{"compound": "Ba2PtH6", "space_group": "Cmce, orthorhombic", "system": "n-type carriers", "method": "r2SCAN + spin-orbit coupling", "Seebeck coefficient at 600 K (doping 1e+18 per cm³) [μV/K]": -640, "Seebeck coefficient at 600 K (doping 1e+19 per cm³) [μV/K]": -442, "Seebeck coefficient at 600 K (doping 1e+20 per cm³) [μV/K]": -252, "Seebeck coefficient at 600 K (doping 1e+21 per cm³) [μV/K]": -104}